We ran r2SCAN+U on ZnNiSiO₄ (Cmcm, no. 63) and found that its C11 is 265 GPa, its C12 is 86.2 GPa, its C13 is 73.9 GPa, its C22 is 321 GPa, its C23 is 161 GPa and its C33 is 365 GPa. We ran r2SCAN on LaAg3Au (P21/m) and found that its C44 is 16.2 GPa, its C55 is 29.1 GPa, its C66 is 22.1 GPa, its C15 is 4.6 GPa, its C25 is 6.1 GPa and its C35 is -11.9 GPa. We ran r2SCAN+rVV10 on SrLaBi₂S₆ (P2₁/c, no. 14) and found that its C11 is 84.8 GPa, its C12 is 24.9 GPa, its C13 is 44.0 GPa, its C22 is 88.7 GPa, its C23 is 44.6 GPa and its C33 is 80.4 GPa. We ran r2SCAN on Cr₆GaGe (Pm3̄, no. 200) and found that its C11 is 221 GPa, its C12 is 15.2 GPa and its C44 is 92.7 GPa. We ran r2SCAN+rVV10 on CdSeO3·H2O (Pnma) and found that its C44 is 13.8 GPa, its C55 is 16.4 GPa and its C66 is 7.9 GPa. When Ag2Hg7P8I6 (C2/m) is calculated with r2SCAN+rVV10, the C46 is 0.7 GPa. When Zr2GaSi (P21/m) is calculated with r2SCAN, the C44 is 138 GPa, the C55 is 83.4 GPa, the C66 is 77.0 GPa, the C15 is -26.9 GPa, the C25 is 17.2 GPa and the C35 is -7.4 GPa. We ran r2SCAN on Pd₃Au₂B (Immm, no. 71) and found that its C11 is 179 GPa, its C12 is 124 GPa, its C13 is 142 GPa, its C22 is 257 GPa, its C23 is 119 GPa and its C33 is 252 GPa. We ran r2SCAN on Na₂CdGe₂S₆ (Cc, no. 9) and found that its C44 is 16.2 GPa, its C55 is 9.8 GPa, its C66 is 14.4 GPa, its C15 is 0.3 GPa, its C25 is 3.0 GPa and its C35 is 1.4 GPa. When YPd2Pt (P4/mmm) is calculated with r2SCAN, the C11 is 213 GPa, the C12 is 137 GPa, the C13 is 116 GPa, the C33 is 210 GPa, the C44 is 78.3 GPa and the C66 is 83.2 GPa. We ran r2SCAN on ZrCo3Si2 (P6/mmm) and found that its C11 is 403 GPa, its C12 is 93.3 GPa, its C13 is 132 GPa, its C33 is 468 GPa and its C44 is 131 GPa. We ran r2SCAN on CaCu₄Au (F4̄3m, no. 216) and found that its C11 is 153 GPa, its C12 is 87.2 GPa and its C44 is 36.7 GPa.